Calculated properties

hexagonal SnPtGd (P-62m, No. 189) | DFT-r2SCAN | volume: 22.0 Å³ per atom
monoclinic LuSeO<sub>3</sub>F (P2<sub>1</sub>/m, No. 11), point defect V<sub>F</sub> | DFT-HSE06 (remark: further charges may be stable) | transition level above valence band (+1/0): 4.15 eV | transition level below conduction band (+1/0): 1.27 eV
Ba4Zn5Al (I4mm) | DFT-r2SCAN | mean Bader basin volume (Ba): 36.8 Å³ | mean Bader basin volume (Zn): 31.4 Å³ | mean Bader basin volume (Al): 19.7 Å³
hexagonal TiBr<sub>2</sub> (P6<sub>3</sub>mc, No. 186) | r²SCAN+U+rVV10 | Curie Weiss temperature: -115 K; vs measured: TiBr2 (phase not stated): Curie-Weiss temperature = -1110 K (90 to 300 K)